DFT results

compound, symmetry, functional, elastic constant (C44) [GPa], elastic constant (C55) [GPa], elastic constant (C66) [GPa]
GeSe2Sr, No. 26, r²SCAN+rVV10 and r²SCAN, 20.9, 29.4, 43.1